First-principles data

Crystal  Space group  Case  Method  Result
LuAl2Si2  P-3m1  +1.6% biaxial strain in the (0001) plane  PBEsol  lowest q = 0 optical phonon frequency ν_opt (minus sign if imaginary) 151.5 1/cm
Ni₃Te₄ (nickel telluride)  C2/m, no. 12  -  HSE06  calculated energy band gap 0.00 eV
Hf-Cu-Ga compound HfCuGa₂  Cmcm, no. 63  -  r²SCAN  electric field gradient Vzz at Hf -6.20 ×10²¹ V/m²; quadrupole asymmetry parameter for hafnium 0.62; Hf quadrupolar coupling constant CQ (absolute value) 505 MHz; highest zero-field quadrupole resonance frequency of the Hf nuclei 104 MHz; electric field gradient Vzz at Cu -2.79 ×10²¹ V/m²; quadrupole asymmetry parameter for copper 0.02
La-Ni-Zn compound La₂NiZn  P2₁/m, no. 11  -  r²SCAN  L* 79; a* -1; CIELAB b* (+ yellow, − blue) 3; CIE 1976 a,b chroma 4